Calculated properties

* La2ScRhO6 in P21/c, holes: r2SCAN + spin-orbit coupling (remark: The holes are so heavy that they may hop rather than move in bands, which the calculation assumes) absolute Seebeck coefficient S(T = 600 K) at doping level N = 1e+18 cm⁻³ 803 uV/K, absolute Seebeck coefficient S(T = 600 K) at doping level N = 1e+19 cm⁻³ 605 uV/K, absolute Seebeck coefficient S(T = 600 K) at doping level N = 1e+20 cm⁻³ 408 uV/K, absolute Seebeck coefficient S(T = 600 K) at doping level N = 1e+21 cm⁻³ 215 uV/K
* Sn₅Ge₁₀C in No. 156: MACE-MPA-0 (machine-learned potential) Voigt–Reuss–Hill shear modulus 20.92 GPa, isotropic Young's modulus in the Voigt–Reuss–Hill (VRH) scheme 55.94 GPa, elastic stiffness coefficient c11 86.19 GPa, elastic stiffness coefficient c12 43.14 GPa, elastic stiffness coefficient c13 40.21 GPa, elastic stiffness coefficient c33 94.99 GPa
* KUSi₂O₇ in No. 127: HSE calculated lowest direct bandgap 4.01 eV
* alpha-cristobalite GeO2 in P41212, -1.6% uniaxial strain along [110]: G0W0+BSE ground-state direct-exciton binding energy 0.829 eV, 589 nm refractive index with excitonic contributions included 1.732; vs observed: unstrained GeO2 (amorphous): refractive index = 1.607 (at 589 nm)
* MnPd₆Sb₂ in No. 12: r²SCAN magnitude of ms(Mn) with SOC 4.16 μB
* VAu₃ in No. 221: GGA-PBEsol cell volume per atom 16.6 A^3/atom
* CaMg₂Al₂N₄ in No. 8: r²SCAN square root of the a-axis mean-square displacement of Ca at 298 K 0.082 angstrom, rms displacement u_rms of Ca along [010] at T = 298 K 0.085 angstrom, rms displacement of Ca along c at 298 K 0.076 angstrom, square root of the a-axis mean-square displacement of Mg at 298 K 0.074 angstrom, rms displacement u_rms of Mg along [010] at T = 298 K 0.066 angstrom, rms displacement of Mg along c at 298 K 0.074 angstrom
* ordered AlTe₀.₅Se₀.₅ in No. 187: optPBE-vdW lowest optical phonon frequency at Γ (imaginary shown as negative) 17.13 1/cm